We ran r2SCAN+rVV10 on rhombohedral Pb3GeBr8 (space group #166) and found that its mean Bader basin volume (Pb) is 24.9 Å³, its mean Bader basin volume (Ge) is 19.0 Å³ and its mean Bader basin volume (Br) is 38.2 Å³.

We ran r2SCAN on rhombohedral La4Mg (space group #166) and found that its mean Bader basin volume (La) is 35.6 Å³ and its mean Bader basin volume (Mg) is 33.0 Å³.

When monoclinic C6H8O2 (space group #12) is calculated with r2SCAN+rVV10, the mean Bader basin volume (C) is 7.8 Å³, the mean Bader basin volume (H) is 6.1 Å³ and the mean Bader basin volume (O) is 13.6 Å³.

We ran r2SCAN+U on monoclinic SrFe2F6 (space group #12) and found that its mean Bader basin volume (Sr) is 17.7 Å³, its mean Bader basin volume (Fe) is 9.7 Å³ and its mean Bader basin volume (F) is 15.9 Å³.

We ran r2SCAN on tetragonal MgNi4Al8 (space group #139) and found that its mean Bader basin volume (Mg) is 6.0 Å³, its mean Bader basin volume (Ni) is 22.0 Å³ and its mean Bader basin volume (Al) is 10.7 Å³.

When BaPdZnGa2 (space group I-4m2) is calculated with r2SCAN, the mean Bader basin volume (Ba) is 25.9 Å³, the mean Bader basin volume (Pd) is 23.1 Å³, the mean Bader basin volume (Zn) is 18.5 Å³ and the mean Bader basin volume (Ga) is 20.9 Å³.

We ran r2SCAN on tetragonal Ho2Pd2Pb (space group #127) and found that its mean Bader basin volume (Ho) is 16.3 Å³, its mean Bader basin volume (Pd) is 23.6 Å³ and its mean Bader basin volume (Pb) is 29.8 Å³.

We ran r2SCAN+U+rVV10 on trigonal Cs2NaCrBr6 (space group #164) and found that its mean Bader basin volume (Cs) is 39.1 Å³, its mean Bader basin volume (Na) is 8.6 Å³, its mean Bader basin volume (Cr) is 10.3 Å³ and its mean Bader basin volume (Br) is 37.7 Å³.

We ran r2SCAN on monoclinic Na2RuH2F8 (space group #12) and found that its mean Bader basin volume (Na) is 8.1 Å³, its mean Bader basin volume (Ru) is 10.6 Å³, its mean Bader basin volume (H) is 0.9 Å³ and its mean Bader basin volume (F) is 14.8 Å³.

We ran r2SCAN on monoclinic Fe2CoNi8 (space group #12) and found that its mean Bader basin volume (Fe) is 10.1 Å³, its mean Bader basin volume (Co) is 10.7 Å³ and its mean Bader basin volume (Ni) is 10.9 Å³.

When Y2O2(CO3) (space group Cmcm) is calculated with r2SCAN, the mean Bader basin volume (Y) is 12.4 Å³, the mean Bader basin volume (C) is 3.3 Å³ and the mean Bader basin volume (O) is 13.8 Å³.

We ran r2SCAN+U on Cs3Cu2HgF9 (space group C2) and found that its mean Bader basin volume (Cs) is 30.1 Å³, its mean Bader basin volume (Cu) is 9.6 Å³, its mean Bader basin volume (Hg) is 17.6 Å³ and its mean Bader basin volume (F) is 13.7 Å³.

When tetragonal Ti3Rh12Sn (space group #123) is calculated with r2SCAN, the mean Bader basin volume (Ti) is 8.9 Å³, the mean Bader basin volume (Rh) is 15.6 Å³ and the mean Bader basin volume (Sn) is 14.1 Å³.

We ran r2SCAN+rVV10 on C10H16O3 (space group P21) and found that its mean Bader basin volume (C) is 8.0 Å³, its mean Bader basin volume (H) is 6.6 Å³ and its mean Bader basin volume (O) is 17.5 Å³.

We ran r2SCAN on orthorhombic SrNb6O16 (space group #38) and found that its mean Bader basin volume (Sr) is 16.1 Å³, its mean Bader basin volume (Nb) is 9.0 Å³ and its mean Bader basin volume (O) is 14.1 Å³.

When triclinic C16H12O11U (space group #2) is calculated with r2SCAN+rVV10, the mean Bader basin volume (U) is 14.7 Å³, the mean Bader basin volume (H) is 4.6 Å³, the mean Bader basin volume (C) is 8.9 Å³ and the mean Bader basin volume (O) is 17.2 Å³.

We ran r2SCAN on orthorhombic Cu14AuSn (space group #38) and found that its mean Bader basin volume (Cu) is 12.0 Å³, its mean Bader basin volume (Au) is 18.0 Å³ and its mean Bader basin volume (Sn) is 15.8 Å³.

We ran r2SCAN on tetragonal Mo8Cr (space group #139) and found that its mean Bader basin volume (Mo) is 15.7 Å³ and its mean Bader basin volume (Cr) is 12.0 Å³.

We ran r2SCAN+rVV10 on triclinic C42H24N4 (space group #2) and found that its mean Bader basin volume (C) is 10.2 Å³, its mean Bader basin volume (H) is 6.6 Å³ and its mean Bader basin volume (N) is 22.8 Å³.

When monoclinic Ca3Ag7Ga4 (space group #12) is calculated with r2SCAN, the mean Bader basin volume (Ca) is 14.3 Å³, the mean Bader basin volume (Ag) is 22.8 Å³ and the mean Bader basin volume (Ga) is 20.2 Å³.

When monoclinic La4IrSn2 (space group #12) is calculated with r2SCAN, the mean Bader basin volume (La) is 26.0 Å³, the mean Bader basin volume (Ir) is 34.4 Å³ and the mean Bader basin volume (Sn) is 40.4 Å³.

We ran r2SCAN on hexagonal Cr4AuGaC2 (space group #187) and found that its mean Bader basin volume (Cr) is 9.6 Å³, its mean Bader basin volume (Au) is 20.8 Å³, its mean Bader basin volume (Ga) is 18.0 Å³ and its mean Bader basin volume (C) is 10.2 Å³.

When triclinic AgCoF3 (space group #2) is calculated with r2SCAN+U, the mean Bader basin volume (Ag) is 19.2 Å³, the mean Bader basin volume (Co) is 9.2 Å³ and the mean Bader basin volume (F) is 13.6 Å³.

When hexagonal Ba(BF4)3 (space group #176) is calculated with r2SCAN, the mean Bader basin volume (Ba) is 23.8 Å³, the mean Bader basin volume (B) is 1.0 Å³ and the mean Bader basin volume (F) is 15.8 Å³.

We ran r2SCAN+U on monoclinic Mn3Fe2O8 (space group #12) and found that its mean Bader basin volume (Mn) is 6.7 Å³, its mean Bader basin volume (Fe) is 10.3 Å³ and its mean Bader basin volume (O) is 11.9 Å³.

We ran r2SCAN on tetragonal Zr2Ni2Cu (space group #127) and found that its mean Bader basin volume (Zr) is 13.9 Å³, its mean Bader basin volume (Ni) is 16.4 Å³ and its mean Bader basin volume (Cu) is 17.4 Å³.

When rhombohedral Cs3CePa3Se8 (space group #166) is calculated with r2SCAN+rVV10, the mean Bader basin volume (Cs) is 38.5 Å³, the mean Bader basin volume (Ce) is 21.4 Å³, the mean Bader basin volume (Pa) is 22.5 Å³ and the mean Bader basin volume (Se) is 37.9 Å³.

We ran r2SCAN on monoclinic Mg2Pt2Zn3 (space group #12) and found that its mean Bader basin volume (Mg) is 6.2 Å³, its mean Bader basin volume (Pt) is 27.9 Å³ and its mean Bader basin volume (Zn) is 15.7 Å³.

When orthorhombic LaHfO2N (space group #24) is calculated with r2SCAN, the mean Bader basin volume (La) is 18.7 Å³, the mean Bader basin volume (Hf) is 10.0 Å³, the mean Bader basin volume (O) is 13.3 Å³ and the mean Bader basin volume (N) is 14.3 Å³.

When monoclinic Tl2GaF8 (space group #12) is calculated with r2SCAN, the mean Bader basin volume (Tl) is 15.9 Å³, the mean Bader basin volume (Ga) is 6.5 Å³ and the mean Bader basin volume (F) is 13.6 Å³.

When orthorhombic GaTaO4 (space group #60) is calculated with r2SCAN, the mean Bader basin volume (Ga) is 6.7 Å³, the mean Bader basin volume (Ta) is 9.1 Å³ and the mean Bader basin volume (O) is 11.9 Å³.

When monoclinic Cu3Au2Ga2 (space group #12) is calculated with r2SCAN, the mean Bader basin volume (Cu) is 11.9 Å³, the mean Bader basin volume (Au) is 19.3 Å³ and the mean Bader basin volume (Ga) is 12.8 Å³.